{"compound": "Lu3RhNi2", "space_group": "P4/mmm", "method": "DFT-PBEsol", "cell volume [Å³]": 105.0, "number of atoms in the cell": 6}
{"compound": "Li3CrS4", "space_group": "P-43m", "method": "DFT-PBEsol", "cell volume (Z = 1) [Å³]": 200.4, "volume per atom [Å³]": 25.04}
{"compound": "PbHfN2", "space_group": "P4/nmm", "method": "DFT (r2SCAN)", "cell volume (Z = 2) [Å³]": 128.5, "volume per atom [Å³]": 16.06}
{"compound": "Li8BaAu", "space_group": "Pmmm", "method": "r2SCAN+rVV10", "cell volume [Å³]": 230.8, "number of formula units Z": 1}
{"compound": "Na3VOS3", "space_group": "Cmc21", "method": "hybrid DFT (HSE06)", "cell volume [Å³]": 682.2, "number of formula units Z": 4}
{"compound": "Cr2AlB2", "space_group": "Cmmm", "method": "hybrid DFT (HSE06)", "cell volume (10 atoms) [Å³]": 91.38, "volume per atom [Å³]": 9.138}
{"compound": "MgPdV2O6", "space_group": "C2/m", "method": "r2SCAN+U", "cell volume [Å³]": 1894, "number of atoms in the cell": 160}
{"compound": "In11Ta4F24", "space_group": "P-1", "method": "r2SCAN+rVV10", "cell volume [Å³]": 700.4, "number of atoms in the cell": 39}
{"compound": "CaGa2Se4", "space_group": "Cccm", "method": "DFT-PBEsol", "cell volume [Å³]": 684.6, "number of formula units Z": 4}
{"compound": "BaCdPt2Ga", "space_group": "I-4m2", "method": "HSEsol", "cell volume (10 atoms) [Å³]": 219.5, "volume per atom [Å³]": 21.95}
{"compound": "chalcopyrite MgSiAs2", "space_group": "I-42d", "method": "DFT-PBEsol", "cell volume (Z = 4) [Å³]": 374.1}
{"compound": "RbIn2TiCl6", "space_group": "R3", "method": "PET-OMat-S (machine-learned potential)", "cell volume (hexagonal axes) [Å³]": 990.6, "number of formula units Z": 3}
{"compound": "ScZr2PS4", "space_group": "R-3m", "method": "DFT (r2SCAN)", "cell volume (hexagonal axes) [Å³]": 517.7, "number of formula units Z": 3}
{"compound": "ordered Hf0.5Ti0.5O2", "space_group": "P21212", "method": "DFT-PBEsol", "cell volume (12 atoms) [Å³]": 134.5}
{"compound": "scheelite-type PbWO4", "space_group": "I41/a", "method": "r2SCAN+D3", "remark": "D3 may have made this false", "cell volume (24 atoms) [Å³]": 356.6, "volume per atom [Å³]": 14.86}
{"compound": "V3F8", "space_group": "R-3", "method": "r2SCAN+U", "cell volume (hexagonal axes) [Å³]": 397.3, "number of formula units Z": 3}
{"compound": "Li2CeCoF8", "space_group": "Cmmm", "method": "r2SCAN+U", "cell volume (24 atoms) [Å³]": 296.6}
{"compound": "Dy2FeB6", "space_group": "Pmma", "method": "DFT (r2SCAN)", "cell volume [Å³]": 185.2, "number of atoms in the cell": 18}
{"compound": "Sb2PAs", "space_group": "P213", "method": "PET-OMAD-S (machine-learned potential)", "cell volume [Å³]": 435.9, "number of formula units Z": 4}
{"compound": "K4NiPtC4", "space_group": "P-3m1", "method": "r2SCAN+rVV10", "cell volume (Z = 1) [Å³]": 225.4, "volume per atom [Å³]": 22.54}
{"compound": "Cd2NiO3", "space_group": "P-3m1", "method": "r2SCAN+U", "cell volume (Z = 1) [Å³]": 69.96}
{"compound": "sulvanite Cu3NbTe4", "method": "r2SCAN+rVV10", "cell volume [Å³]": 206.6, "number of atoms in the cell": 8, "volume per atom [Å³]": 25.83}
{"compound": "Zr3C2", "space_group": "R-3c", "method": "PET-OMAD-S (machine-learned potential)", "cell volume (hexagonal axes) [Å³]": 452.1, "number of formula units Z": 6, "volume per atom [Å³]": 15.07}
{"compound": "LaY2GaO6", "space_group": "P21", "method": "DFT (r2SCAN)", "cell volume (20 atoms) [Å³]": 260.2}
{"compound": "AgCrMn3O8", "space_group": "C2/m", "method": "DFT-PBEsol", "cell volume [Å³]": 316.2, "number of atoms in the cell": 26}
{"compound": "TiNb4S4", "space_group": "Cm", "method": "DFT (r2SCAN)", "cell volume [Å³]": 308.3, "number of formula units Z": 2}
{"compound": "CrSbO4", "space_group": "Cmmm", "method": "DFT (r2SCAN)", "cell volume [Å³]": 129.6, "number of atoms in the cell": 12}
{"compound": "GeH4", "space_group": "P212121", "method": "r2SCAN+rVV10", "cell volume (20 atoms) [Å³]": 256.6, "volume per atom [Å³]": 12.83}
{"compound": "orthorhombic BaCu2S2", "method": "DFT (r2SCAN)", "cell volume [Å³]": 385.2, "number of atoms in the cell": 20}
{"compound": "HfSnTe2Se2", "space_group": "C2", "method": "PET-OMat-S (machine-learned potential)", "cell volume (12 atoms) [Å³]": 454.1, "volume per atom [Å³]": 37.84}
{"compound": "layered LiCoO2", "space_group": "R-3m", "method": "DFT (LDA)", "cell volume (hexagonal axes) [Å³]": 91.07, "number of atoms in the cell": 12}
{"compound": "6H-ZnS", "method": "hybrid DFT (HSE06)", "cell volume [Å³]": 239.6, "number of formula units Z": 6, "volume per atom [Å³]": 19.96}